Computed values

[HSE06] BaAl2O(BO3)2 [R32]: total spin moment per formula unit = 0.00 μB
[r2SCAN] CsMnTlO3 [Cmcm]: total spin moment = 0.00 μB/formula unit
[r²SCAN+U] double perovskite Sr2CoFeO6 [Fm-3m]: magnetic moment per formula unit = 7.0 μB
[optPBE-vdW] GeCu3O4 [Pc] (remark: another spin order may be lower): net moment m per formula unit = 0.97 μ_B